monoclinic sodium tetrahydroxoborate in P2<sub>1</sub>/c by r²SCAN and r²SCAN+rVV10 -> electronic contribution to the dielectric constant 2.22, ionic dielectric constant ε<sub>ion</sub> 2.33, index of refraction 1.49, linear birefringence 0.044, sub-bandgap reflectance 0.039, clamped-ion polarisability 5.79 Å³ per formula unit [expt.: NaB(OH)4 (P-1): refractive index 1.439 (at 589 nm, least principal value)]
monoclinic Ba<sub>2</sub>SiSe<sub>3</sub>S in P2<sub>1</sub>/m by DFT-HSE06 -> electronic contribution to the dielectric constant 4.90, index of refraction 2.21, linear birefringence 0.052, sub-bandgap reflectance 0.143, clamped-ion polarisability 27.6 Å³ per formula unit
monoclinic Rb<sub>2</sub>LaUSe<sub>4</sub> in P2/m by r²SCAN+rVV10 shifted to the HSE06 gap -> electronic contribution to the dielectric constant 6.08, ideal solar cell efficiency for a 0.5 μm thick absorber with direct absorption only 29.1 %
NbTeS4 in P-1 by r²SCAN and r²SCAN+rVV10 -> electronic contribution to the dielectric constant 11.0, ionic dielectric constant ε<sub>ion</sub> 2.98, index of refraction 3.32, linear birefringence 1.523, sub-bandgap reflectance 0.289, clamped-ion polarisability 26.4 Å³ per formula unit
zinc blende aluminium phosphide in F-43m by r²SCAN+D3 -> electronic contribution to the dielectric constant 7.31 [expt.: electronic permittivity 7.54]
orthorhombic GaSb<sub>3</sub>O<sub>6</sub> in Cmc2<sub>1</sub> by r²SCANh -> electronic contribution to the dielectric constant 4.32, lowest optical phonon frequency at Γ -112 cm⁻¹, highest zone-centre phonon wavenumber with the longitudinal-optical (LO) correction 818 cm⁻¹
trigonal YCuSeS in P3m1 by DFT-r2SCAN -> electronic contribution to the dielectric constant 8.09, ionic dielectric constant ε<sub>ion</sub> 6.41, index of refraction 2.84, linear birefringence 0.061, sub-bandgap reflectance 0.230, clamped-ion polarisability 14.6 Å³ per formula unit
cubic CoZr<sub>6</sub>Cl<sub>15</sub> in Im-3m by DFT-r2SCAN -> electronic contribution to the dielectric constant 4.65, ionic dielectric constant ε<sub>ion</sub> 5.16, index of refraction 2.16, linear birefringence 0.000, sub-bandgap reflectance 0.134, clamped-ion polarisability 70.9 Å³ per formula unit